With DD-RSH-CAM with spin-orbit coupling, we obtain for monoclinic BaSc$_2$F$_8$ (space group C2/m) a computed energy gap of 11.80 eV.